Pd2LaF11 (I4/mcm); r²SCAN; K/μ 2.29; longitudinal sound velocity 5.21 km/s; transverse speed of sound 2.74 km/s; average speed of sound 3.06 km/s; Debye temperature 372 K; minimum phonon thermal conductivity 0.99 W/m-K
ordered Sr1.5Ca1.5Ag2 (Amm2); r²SCAN (remark: metallic, and in good metals electrons carry most of the heat); K/μ 2.39; longitudinal sound velocity 3.29 km/s; transverse speed of sound 1.70 km/s; average speed of sound 1.91 km/s; Debye temperature 179 K; minimum phonon thermal conductivity 0.37 W/m-K
TiBaF5 (C2/c); r2SCAN+U; K/μ 3.76; longitudinal sound velocity 4.45 km/s; transverse speed of sound 1.97 km/s; average speed of sound 2.22 km/s; Debye temperature 250 K; minimum phonon thermal conductivity 0.67 W/m-K
Al2Ir3V (P4/mmm); r²SCAN (remark: metallic, and in good metals electrons carry most of the heat); K/μ 1.81; longitudinal sound velocity 5.66 km/s; transverse speed of sound 3.19 km/s; average speed of sound 3.55 km/s; Debye temperature 443 K; minimum phonon thermal conductivity 1.2 W/m-K
ordered In0.5Al0.5Se (I4/mcm); r2SCAN+rVV10; K/μ 1.42; longitudinal sound velocity 3.85 km/s; transverse speed of sound 2.32 km/s; average speed of sound 2.56 km/s; Debye temperature 261 K; minimum phonon thermal conductivity 0.55 W/m-K
PdCrHf2 (P4/mmm); r²SCAN (remark: metallic, and in good metals electrons carry most of the heat); K/μ 2.60; longitudinal sound velocity 4.03 km/s; transverse speed of sound 2.03 km/s; average speed of sound 2.27 km/s; Debye temperature 262 K; minimum phonon thermal conductivity 0.67 W/m-K
Mg4CaGe3 (P4/mmm); r²SCAN (remark: metallic, and in good metals electrons carry most of the heat); K/μ 1.55; longitudinal sound velocity 5.51 km/s; transverse speed of sound 3.24 km/s; average speed of sound 3.59 km/s; Debye temperature 382 K; minimum phonon thermal conductivity 0.85 W/m-K
MnCaSiO4 (Cmcm); r2SCAN+U; K/μ 2.54; longitudinal sound velocity 7.22 km/s; transverse speed of sound 3.67 km/s; average speed of sound 4.11 km/s; Debye temperature 529 K; minimum phonon thermal conductivity 1.5 W/m-K
ZrMnRh4Zn2 (P4/mmm); r²SCAN (remark: metallic, and in good metals electrons carry most of the heat); K/μ 2.50; longitudinal sound velocity 5.39 km/s; transverse speed of sound 2.75 km/s; average speed of sound 3.09 km/s; Debye temperature 377 K; minimum phonon thermal conductivity 1.0 W/m-K
GaAu2SrGe (P4/nmm); r²SCAN (remark: metallic, and in good metals electrons carry most of the heat); K/μ 2.74; longitudinal sound velocity 3.51 km/s; transverse speed of sound 1.74 km/s; average speed of sound 1.95 km/s; Debye temperature 210 K; minimum phonon thermal conductivity 0.51 W/m-K
LiBaYS3 (Cmcm); r²SCAN; K/μ 1.80; longitudinal sound velocity 4.88 km/s; transverse speed of sound 2.76 km/s; average speed of sound 3.07 km/s; Debye temperature 318 K; minimum phonon thermal conductivity 0.70 W/m-K
ordered Sr0.5Ca0.5ZnF4 (I-4); r²SCAN; K/μ 3.53; longitudinal sound velocity 4.85 km/s; transverse speed of sound 2.20 km/s; average speed of sound 2.48 km/s; Debye temperature 310 K; minimum phonon thermal conductivity 0.91 W/m-K
Ca4HoO10B3 (Cm); r²SCAN; K/μ 2.45; longitudinal sound velocity 6.65 km/s; transverse speed of sound 3.42 km/s; average speed of sound 3.83 km/s; Debye temperature 494 K; minimum phonon thermal conductivity 1.4 W/m-K
Mn2CuO5 (Cc); r2SCAN+U; K/μ 2.17; longitudinal sound velocity 7.49 km/s; transverse speed of sound 4.00 km/s; average speed of sound 4.47 km/s; Debye temperature 625 K; minimum phonon thermal conductivity 1.9 W/m-K
La(HCO2)3 (R3m); r²SCAN; K/μ 2.71; longitudinal sound velocity 5.86 km/s; transverse speed of sound 2.91 km/s; average speed of sound 3.27 km/s; Debye temperature 442 K; minimum phonon thermal conductivity 1.3 W/m-K
PrCu2Ge2 (I4/mmm); r²SCAN (remark: metallic, and in good metals electrons carry most of the heat); K/μ 1.74; longitudinal sound velocity 4.90 km/s; transverse speed of sound 2.80 km/s; average speed of sound 3.11 km/s; Debye temperature 355 K; minimum phonon thermal conductivity 0.86 W/m-K
CaMg2VF8 (Cmmm); r2SCAN+U; K/μ 2.50; longitudinal sound velocity 6.73 km/s; transverse speed of sound 3.44 km/s; average speed of sound 3.85 km/s; Debye temperature 495 K; minimum phonon thermal conductivity 1.4 W/m-K
RhAgF6 (P-1); r²SCAN; K/μ 2.11; longitudinal sound velocity 3.09 km/s; transverse speed of sound 1.67 km/s; average speed of sound 1.86 km/s; Debye temperature 233 K; minimum phonon thermal conductivity 0.63 W/m-K
CuNiScSi2 (I-4m2); r²SCAN (remark: metallic, and in good metals electrons carry most of the heat); K/μ 2.05; longitudinal sound velocity 6.74 km/s; transverse speed of sound 3.66 km/s; average speed of sound 4.09 km/s; Debye temperature 504 K; minimum phonon thermal conductivity 1.3 W/m-K
Pt6RhMo2 (C2/m); r²SCAN (remark: metallic, and in good metals electrons carry most of the heat); K/μ 2.32; longitudinal sound velocity 5.00 km/s; transverse speed of sound 2.61 km/s; average speed of sound 2.92 km/s; Debye temperature 353 K; minimum phonon thermal conductivity 0.93 W/m-K
NiGaGe (F-43m); r²SCAN (remark: metallic, and in good metals electrons carry most of the heat); K/μ 2.65; longitudinal sound velocity 4.91 km/s; transverse speed of sound 2.46 km/s; average speed of sound 2.76 km/s; Debye temperature 335 K; minimum phonon thermal conductivity 0.91 W/m-K
In2IrCa (Cmcm); r²SCAN (remark: metallic, and in good metals electrons carry most of the heat); K/μ 2.74; longitudinal sound velocity 3.64 km/s; transverse speed of sound 1.81 km/s; average speed of sound 2.03 km/s; Debye temperature 214 K; minimum phonon thermal conductivity 0.51 W/m-K
TiInNiSe3 (P21/m); r²SCAN; K/μ 1.76; longitudinal sound velocity 3.33 km/s; transverse speed of sound 1.89 km/s; average speed of sound 2.10 km/s; Debye temperature 224 K; minimum phonon thermal conductivity 0.51 W/m-K
Pt2V3Ti3 (Pmm2); r²SCAN (remark: metallic, and in good metals electrons carry most of the heat); K/μ 1.89; longitudinal sound velocity 5.73 km/s; transverse speed of sound 3.19 km/s; average speed of sound 3.55 km/s; Debye temperature 431 K; minimum phonon thermal conductivity 1.1 W/m-K
Mo2Ba3O8 (C2); r2SCAN+U; K/μ 2.33; longitudinal sound velocity 4.05 km/s; transverse speed of sound 2.11 km/s; average speed of sound 2.37 km/s; Debye temperature 274 K; minimum phonon thermal conductivity 0.70 W/m-K
ScCuAs2O7 (C2); r²SCAN; K/μ 3.01; longitudinal sound velocity 6.11 km/s; transverse speed of sound 2.93 km/s; average speed of sound 3.29 km/s; Debye temperature 421 K; minimum phonon thermal conductivity 1.2 W/m-K
Bi3PtBa (Pmn21); r2SCAN+rVV10 (remark: metallic, and in good metals electrons carry most of the heat); K/μ 3.89; longitudinal sound velocity 2.73 km/s; transverse speed of sound 1.19 km/s; average speed of sound 1.35 km/s; Debye temperature 128 K; minimum phonon thermal conductivity 0.29 W/m-K
WNb2Ta (P2/m); r²SCAN (remark: metallic, and in good metals electrons carry most of the heat); K/μ 4.23; longitudinal sound velocity 4.61 km/s; transverse speed of sound 1.96 km/s; average speed of sound 2.21 km/s; Debye temperature 254 K; minimum phonon thermal conductivity 0.71 W/m-K
Zn2Na2O3 (P43212); r²SCAN; K/μ 2.65; longitudinal sound velocity 5.57 km/s; transverse speed of sound 2.79 km/s; average speed of sound 3.13 km/s; Debye temperature 400 K; minimum phonon thermal conductivity 1.1 W/m-K
Pd5HfGe (P4/mmm); r²SCAN (remark: metallic, and in good metals electrons carry most of the heat); K/μ 2.61; longitudinal sound velocity 4.79 km/s; transverse speed of sound 2.41 km/s; average speed of sound 2.71 km/s; Debye temperature 320 K; minimum phonon thermal conductivity 0.84 W/m-K
ZnBaOSe (Cmcm); r²SCAN; K/μ 1.67; longitudinal sound velocity 4.23 km/s; transverse speed of sound 2.44 km/s; average speed of sound 2.71 km/s; Debye temperature 293 K; minimum phonon thermal conductivity 0.67 W/m-K
Bi2Ba3O7 (I4/mmm); r²SCAN (remark: metallic, and in good metals electrons carry most of the heat); K/μ 2.02; longitudinal sound velocity 4.85 km/s; transverse speed of sound 2.65 km/s; average speed of sound 2.95 km/s; Debye temperature 338 K; minimum phonon thermal conductivity 0.83 W/m-K